Calculated properties

| Crystal | Symmetry | Theory | Remark | Result |
|---|---|---|---|---|
| Hf$_{2}$Rh$_{2}$Y | #139 | r²SCAN | - | resistivity times mean free path along worst axis 17.0 ×10⁻¹⁶ Ω m² |
| B$_{2}$Co$_{2}$Pu | #139 | r²SCAN | - | volume 12.0 Å³/atom |
| TaW$_{6}$ | #166 | PBEsol | without LO-TO splitting | top optical phonon 202 cm-1 |
| Ta4NiAl | P4/mcc | r²SCAN | - | colour CIELAB (L*) 79; colour CIELAB (a*) 2; colour CIELAB (b*) 3; colour CIELAB (C*) 3 |
| Cu$_{2}$O$_{4}$Zn | #88 | r²SCAN | - | gap slope with pressure 6.7 meV/GPa; computed gap slope with log volume -1.04 eV; computed least direct gap slope with log volume -0.33 eV; hydrostatic bulk modulus 155 GPa |
| Ir$_{3}$Ru$_{2}$Zn | #123 | r²SCAN | - | resistivity times mean free path along worst axis 12.3 ×10⁻¹⁶ Ω m² |
| Mg3In3Sn2 | Pmmm | r²SCAN | - | field gradient Vzz (Sn) 9.93 ×10²¹ V/m²; field gradient's asymmetry (Sn) 0.91 |
| Al$_{2}$Ni$_{9}$Ti | #123 | r²SCAN | - | field gradient Vzz (Ti) 0.33 ×10²¹ V/m²; field gradient's asymmetry (Ti) 0.00; quadrupole coupling size (Ti) 1.96 MHz; highest NQR line (Ti) 0.420 MHz; field gradient Vzz (Al) -0.04 ×10²¹ V/m² |